First-principles data

* CH5ClNO3PZn (P21/c, No. 14): r2SCAN+rVV10 electron affinity (EA) of a single layer 1.58 eV, layer thickness between outermost atomic planes 6.64 Å, bulk interlayer spacing 7.77 Å, shortest distance between atoms in adjacent layers 2.28 Å
* Y(OH)2I (P21/m, No. 11): r2SCAN+rVV10 electron affinity (EA) of a single layer 3.07 eV, layer thickness between outermost atomic planes 6.14 Å, bulk interlayer spacing 7.15 Å, shortest distance between atoms in adjacent layers 2.93 Å
* PtSnS4 (C2/m): r2SCAN+rVV10 electron affinity (EA) of a single layer 4.96 eV, layer thickness between outermost atomic planes 2.81 Å, bulk interlayer spacing 5.60 Å, shortest distance between atoms in adjacent layers 3.57 Å
* In2ZrI6 (R-3, No. 148): r2SCAN+rVV10 electron affinity (EA) of a single layer 4.14 eV, layer thickness between outermost atomic planes 3.33 Å, lattice strain on going from bulk to free-standing monolayer -0.3 %, bulk interlayer spacing 6.43 Å, shortest distance between atoms in adjacent layers 4.03 Å